Task: estimate the DFT (r2SCAN) result for BiCu2RuO6 (No. 15).
Answer: unit cell volume (40 atoms) 508.4 Å³ and volume per atom 12.71 Å³

Task: estimate the rVV10 result for HfTiN2 (R3m).
Answer: volume of the conventional unit cell (hexagonal axes) 164.2 Å³ and number of formula units Z 3

Task: estimate the DFT (PBEsol) result for GaSbTa2O8 (No. 3).
Answer: cell volume 142.4 Å³, number of atoms in the cell 12 and volume per atom 11.86 Å³

Task: estimate the AM05 result for AgHgS (No. 63).
Answer: unit-cell volume (Z = 4) 296.0 Å³

Task: estimate the RPBE result for defect chalcopyrite mercury thiogallate.
Answer: cell volume V (14 atoms) 349.4 Å³ and volume per atom 24.96 Å³

Task: estimate the DFT (PBEsol) result for AlGa2N3 (P3m1).
Answer: unit-cell volume 66.41 Å³ and number of formula units Z 1

Q: What does DFT (PBE) give for Ta5RhB4 (P4/mnc)?
A: The volume of the unit cell (Z = 2) is 246.2 Å³.

Task: estimate the DFT (LDA) result for RuSbS (No. 14).
Answer: unit cell volume 211.9 Å³ and number of formula units Z 4

Q: What does DFT (r2SCAN) give for half-Heusler ZrNiSb?
A: The conventional cell volume is 228.5 Å³ and the number of formula units Z is 4.

Task: estimate the PET-OMat-S (machine-learned potential) result for K2Al2S3Te (No. 5).
Answer: volume of the unit cell 463.4 Å³ and number of formula units Z 2

Q: What does DFT (PBEsol) give for CdHg2Zn2Se5 (No. 160)?
A: The cell volume (hexagonal axes) is 779.8 Å³ and the number of formula units Z is 3.

Task: estimate the r2SCAN+D3(BJ) result for Bi3SbAs4Se4 (No. 8).
Answer: volume of the conventional unit cell (24 atoms) 656.5 Å³